Calculated properties

compound  space group  case  functional  mean outward relaxation of the nearest neighbours around the defect [angstrom]  greatest distance moved by any host atom [angstrom]
InAgAuCa  F-43m  neutral missing In atom, cell size N_atoms = 32  r2SCAN  0.098  0.106